{"compound": "Rb2Rh4P3", "space_group": "I4/mmm", "method": "DFT-r2SCAN", "net magnetic moment [μB per formula unit]": 0.00}
{"compound": "rhombohedral PbY₄Ti₃O₁₄", "space_group": "R3̄m", "method": "DFT-r2SCAN", "total spin moment [μB per formula unit]": 0.00}
{"compound": "orthorhombic Fe₅RuPd₄", "space_group": "Cmmm", "method": "DFT-PBEsol", "remark": "another spin order may be lower", "net magnetic moment [μB/formula unit]": 14.47}
{"compound": "cubic Cu₃O₄", "space_group": "Pm3̄n", "method": "r²SCAN+rVV10", "magnetic moment [μB per formula unit]": 0.00}
{"compound": "monoclinic NaCoPO₄", "space_group": "Pc", "method": "DFT-PBE", "M_tot per f.u. [μ_B]": 0.00}
{"compound": "tetragonal Mg₃Ru₂Ag", "space_group": "P4/mmm", "method": "AM05", "remark": "another spin order may be lower", "M_tot per f.u. [μ_B]": 1.27}
{"compound": "monoclinic Cu₂₄TaP₇Se₁₆S₁₆", "space_group": "Cm", "method": "r²SCANh", "magnetic moment [μB/formula unit]": 0.00}
{"compound": "rhombohedral K₄SBr₂", "space_group": "R3̄m", "method": "r²SCAN+rVV10", "total spin moment per formula unit [μB]": 0.00}
{"compound": "Heusler Co₂MnGa", "space_group": "Fm3̄m", "method": "LDA (VWN)", "total spin moment [μB per formula unit]": 4.09}
{"compound": "tetragonal NaFe₁₀Co₁₂Bi₂", "space_group": "P4/mmm", "method": "DFT-r2SCAN", "remark": "the magnetic order is undecided", "net magnetisation [μB per formula unit]": 49.83}
{"compound": "Ba3Si4C2", "space_group": "I4/mcm", "method": "r²SCAN+rVV10", "net moment [μB/formula unit]": 0.00}
{"compound": "Ag2PtNi", "space_group": "P3m1", "method": "SCAN", "remark": "another spin order may be lower", "total spin moment [μB per formula unit]": 1.16}
{"compound": "hexagonal Cs₃Bi", "space_group": "P6₃/mmc", "method": "DFT-PBE", "net magnetic moment [μB/formula unit]": 0.00}
{"compound": "orthorhombic SrLaGa₃", "space_group": "Cmcm", "method": "DFT-r2SCAN", "magnetic moment [μB/formula unit]": 0.00}
{"compound": "monoclinic Rb₃K₇Cd₃O₈", "space_group": "Cm", "method": "DFT-PBEsol", "magnetic moment [μB/formula unit]": 0.00}
{"compound": "orthorhombic Y₂ReC₂", "space_group": "Pnma", "method": "DFT-r2SCAN", "net moment per formula unit [μB]": 0.00}
{"compound": "lammerite (Cu₃(AsO₄)₂)", "space_group": "P2₁/c", "method": "DFT-r2SCAN", "magnetic moment per formula unit [μB]": 0.00}
{"compound": "tetragonal Zr₂Bi", "space_group": "I4/mmm", "method": "r²SCAN+rVV10", "magnetic moment [μB/formula unit]": 0.00}
{"compound": "hexagonal Tl₂O", "space_group": "P6₃/mmc", "method": "r²SCAN+rVV10", "net magnetisation [μB per formula unit]": 0.00}
{"compound": "ZrP5", "space_group": "P21/m", "method": "DFT-r2SCAN", "total magnetic moment per formula unit [μB]": 0.00}
{"compound": "monoclinic HgIn₂Te₂", "space_group": "P2₁/m", "method": "r²SCAN+rVV10", "total spin moment [μB/formula unit]": 0.00}
{"compound": "PaB4", "space_group": "P4/mbm", "method": "DFT-PBE", "net magnetisation [μB per formula unit]": 0.00}
{"compound": "orthorhombic RbNa₂Nb₃O₉", "space_group": "Pmc2₁", "method": "r²SCAN+rVV10", "total spin moment [μB per formula unit]": 0.00}
{"compound": "orthorhombic W₂TiVO₈", "space_group": "Immm", "method": "DFT-r2SCAN", "remark": "not the ground state", "magnetic moment [μB/formula unit]": 2.93}